In₂TeS₄ (C2/m) was studied in PBEsol+D3(BJ) (remark: doubtful: it relaxed to a cell whose proportions differ from the given one's by over 8%), where its cell volume V equals 325.4 Å³ and its number of atoms in the cell equals 14.
Within DFT (PBEsol), Mg₈SiSn₃ (Pm3̄m) is found to have a cell volume V of 292.9 Å³ and a number of formula units Z of 1.
ZnAl₂GeN₄ (Pm) was studied in DFT-LDA, where its cell volume V equals 85.42 Å³ and its number of atoms in the cell equals 8.
Within DFT (PBEsol), Ag₅In₄Sn (Cm) is found to have a cell volume V of 416.4 Å³ and a number of atoms in the cell of 20.